Computed values

At the DFT-r2SCAN level, K2NiF4-type potassium tetrafluorocobaltate(II) shows a net magnetic moment per f.u. of 0.00 μ_B.
According to r2SCAN+rVV10, ZrWSe₄ [Pmmn, no. 59] has a net moment of 0.00 μB/formula unit.
According to r2SCAN+U, Mn₄FeCr₃F₂₀ [P-1, no. 2] has a total magnetic moment of 24.00 μB/formula unit.
At the DFT-r2SCAN level, NaZnScF₆ [R3, no. 146] shows a magnetic moment of 0.00 μB per formula unit.